Simulation summary

Nb3Os (Fm-3m) by r2SCAN meta-GGA → density 11.65 g/cm³, energy above competing phases 17 meV/atom, cohesive energy 7.15 eV/atom, states at Fermi level 0.46 per eV per atom; vs lab value: Nb3Os (Pm-3n): density = 11.59 g/cm³